Simulation summary

compound, space group, theory, result
CuPt7Ge2, Cm, DFT-HSE06, unit cell volume (Z = 2) 315.2 Å³; volume per atom 15.76 Å³
Al₃Ni₂, I4/mmm, DFT-PBEsol, unit cell volume (10 atoms) 124.8 Å³; volume per atom 12.48 Å³